{"formula": "B₂ReRu", "sg": "P6̄m2", "xc": "r²SCAN", "magnetic moment [μB per atom]": 0.0}
{"formula": "Cs₂H₄O₂₀P₆U₃", "sg": "C2/m", "xc": "r2SCAN+U", "mean Bader effective charge Q_B of Cs [e]": 0.92, "mean Bader effective charge Q_B of U [e]": 2.80, "mean Bader effective charge Q_B of H [e]": -0.59, "mean Bader effective charge Q_B of P [e]": 3.74, "mean Bader effective charge Q_B of O [e]": -1.52}
{"formula": "Co₂InTi", "sg": "Fm3̄m", "xc": "r²SCAN", "interband contribution to ε_2 at 0.5 eV": 16, "interband contribution to ε_2 at 0.75 eV": 19, "interband contribution to ε_2 at 1 eV": 19, "interband contribution to ε_2 at 1.25 eV": 15, "interband contribution to ε_2 at 1.5 eV": 16, "interband contribution to ε_2 at 2 eV": 24}
{"formula": "ZnCoPdO4", "sg": "Imma", "case": "at 600 K", "xc": "r2SCAN+U", "cubic-to-harmonic force ratio in percent at classical thermal displacements": 22, "four-phonon share of heat-carrying phonon scattering in per cent": 11, "wave-like tunneling share of κ_L in percent": 5}
{"formula": "BiS₂Sc₆Se₃", "sg": "C2/m", "xc": "r²SCAN", "worst-axis ρ_0λ [×10⁻¹⁶ Ω m²]": 48.5}
{"formula": "Al₃GaN₄", "sg": "Cm", "case": "Al 2p core level, reference: aluminium, in space group 225", "xc": "r²SCAN", "binding energy below the valence band edge [eV]": 71.50, "core-level binding energy shift [eV]": -1.20, "initial-state contribution to the core-level shift [eV]": -3.03, "final-state screening contribution to the chemical shift [eV]": 1.83}
{"formula": "In₆Ni", "sg": "P4/mmm", "xc": "r²SCAN", "computed E_gap [eV]": 0.0}
{"formula": "CaSn₂Te₃(101̄0) slab", "sg": "P3̄m1", "case": "3.9 Å thick", "xc": "GGA-PBEsol", "surface energy σ [J m⁻²]": 0.5}
{"formula": "OTi", "sg": "P1", "xc": "r2SCAN+U", "bulk modulus [GPa]": 148}
{"formula": "FeNi6Rh2", "sg": "C2/m", "xc": "r²SCAN", "electronic density of states at the Fermi level N(E_F) [per eV per atom]": 0.86}
{"formula": "B₂Co₂Ta", "sg": "C2/m", "xc": "r²SCAN", "bulk modulus [GPa]": 264}
{"formula": "FeB4 on O-terminated diamond(001)", "xc": "r2SCAN with HSE06 band edges", "remark": "this method failed its lab check", "electron injection barrier [eV]": 2.87, "hole injection barrier [eV]": 2.43}